Q: What does HSE06 hybrid DFT give for Ni2AuCuIn2 (P-6m2, no. 187)?
A: The conventional cell volume (6 atoms) is 94.21 Å³.